First-principles data

Compound & Space group & Theory & Result \\
\hline
C$_5$H$_8$NO$_4$Tl & P2$_1$ & r2SCAN+rVV10 & O 2p orbital occupancy per atom 4.7; band center ε_2p − E$_{VBM}$ of occupied O states -3.34 eV; N 2p orbital occupancy per atom 3.9; band center ε_2p − E$_{VBM}$ of occupied N states -7.80 eV; H 1s orbital occupancy per atom 0.6; band center ε_1s − E$_{VBM}$ of occupied H states -6.19 eV \\
LuAlSi & Cmcm & r2SCAN & Lu 5d orbital occupancy per atom 2.4; occupied Lu 5d band center relative to the Fermi level -2.76 eV; Lu 4f orbital occupancy per atom 14; occupied Lu 4f band center relative to the Fermi level -4.83 eV; Al 3p orbital occupancy per atom 2.1; occupied Al 3p band center relative to the Fermi level -4.37 eV \\
MgAu5Al & P4/mmm & r2SCAN & Au 5d orbital occupancy per atom 9.7; occupied Au 5d band center relative to the Fermi level -4.91 eV; Al 3p orbital occupancy per atom 2.6; occupied Al 3p band center relative to the Fermi level -4.25 eV \\
C$_{19}$H$_{15}$NO$_5$ & P$\bar{1}$ & r2SCAN+rVV10 & C 2p orbital occupancy per atom 2.7; band center ε_2p − E$_{VBM}$ of occupied C states -4.92 eV; H 1s orbital occupancy per atom 0.7; band center ε_1s − E$_{VBM}$ of occupied H states -5.45 eV; O 2p orbital occupancy per atom 4.4; band center ε_2p − E$_{VBM}$ of occupied O states -3.68 eV \\
Al1 Sc1 Ti1 Zn1 & I$\bar{4}$m2 & r2SCAN & Sc 3d orbital occupancy per atom 2.1; occupied Sc 3d band center relative to the Fermi level -1.78 eV; Ti 3d orbital occupancy per atom 3.0; occupied Ti 3d band center relative to the Fermi level -1.37 eV; Zn 3d orbital occupancy per atom 9.9; occupied Zn 3d band center relative to the Fermi level -7.28 eV \\
Pd2CuIn & P4/mmm & r2SCAN & Pd 4d orbital occupancy per atom 9.4; occupied Pd 4d band center relative to the Fermi level -3.12 eV; Cu 3d orbital occupancy per atom 9.8; occupied Cu 3d band center relative to the Fermi level -2.55 eV; In 5s orbital occupancy per atom 1.2; occupied In 5s band center relative to the Fermi level -6.26 eV \\
Al2 Se1 Th2 & R$\bar{3}$m & r2SCAN+rVV10 & Se 4p orbital occupancy per atom 4.3; occupied Se 4p band center relative to the Fermi level -4.74 eV \\
Ag1 Ga2 Sn1 Sr1 & Imm2 & r2SCAN & Sn 5s orbital occupancy per atom 1.4; occupied Sn 5s band center relative to the Fermi level -7.74 eV; Sn 5p orbital occupancy per atom 3.2; occupied Sn 5p band center relative to the Fermi level -2.77 eV \\
CoIrCl6 & P1 & r2SCAN+U+rVV10 & Co 3d orbital occupancy per atom 7.2; occupied Co 3d band center relative to the Fermi level -3.52 eV; Ir 5d orbital occupancy per atom 7.2; occupied Ir 5d band center relative to the Fermi level -3.03 eV; Cl 3p orbital occupancy per atom 5.3; occupied Cl 3p band center relative to the Fermi level -2.97 eV \\
Ir1 Rh1 Sr2 & Cm & r2SCAN+rVV10 & Rh 4d orbital occupancy per atom 8.4; occupied Rh 4d band center relative to the Fermi level -2.67 eV; Ir 5d orbital occupancy per atom 8.2; occupied Ir 5d band center relative to the Fermi level -2.56 eV \\
Ga1 P1 Y2 & Cmcm & r2SCAN & Y 4d orbital occupancy per atom 1.9; Ga 4s orbital occupancy per atom 1.1; occupied Ga 4s band center relative to the Fermi level -6.28 eV; Ga 4p orbital occupancy per atom 2.4; occupied Ga 4p band center relative to the Fermi level -1.89 eV; P 3p orbital occupancy per atom 4.0 \\
O7 Si2 Sn2 & P$\bar{1}$ & r2SCAN & Sn 5s orbital occupancy per atom 1.2; band center ε_5s − E$_{VBM}$ of occupied Sn states -4.84 eV; Sn 5p orbital occupancy per atom 0.9; band center ε_5p − E$_{VBM}$ of occupied Sn states -5.02 eV; Si 3p orbital occupancy per atom 0.9; band center ε_3p − E$_{VBM}$ of occupied Si states -5.77 eV \\
CaBi2SnO8 & Cmmm & r2SCAN & Sn 5p orbital occupancy per atom 0.9; band center ε_5p − E$_{VBM}$ of occupied Sn states -3.72 eV; O 2p orbital occupancy per atom 5.0; band center ε_2p − E$_{VBM}$ of occupied O states -2.02 eV \\
N1 Si1 V3 & Cmcm & r2SCAN & V 3d orbital occupancy per atom 3.9; occupied V 3d band center relative to the Fermi level -2.52 eV; Si 3p orbital occupancy per atom 3.0; occupied Si 3p band center relative to the Fermi level -4.07 eV; N 2p orbital occupancy per atom 4.1; occupied N 2p band center relative to the Fermi level -6.36 eV \\
Au6 La2 Sr1 & P6/mmm & r2SCAN & La 5d orbital occupancy per atom 2.1; occupied La 5d band center relative to the Fermi level -2.83 eV; La 4f orbital occupancy per atom 0.2; occupied La 4f band center relative to the Fermi level -2.33 eV; Au 5d orbital occupancy per atom 9.7; occupied Au 5d band center relative to the Fermi level -4.64 eV \\
Hf2 Ni4 Si4 Ti1 & Immm & r2SCAN & Si 3p orbital occupancy per atom 3.1; occupied Si 3p band center relative to the Fermi level -4.03 eV \\